DFT results

GaInBAs3 (Imm2) was studied in LDA, where its unit cell volume (12 atoms) equals 244.4 Å³.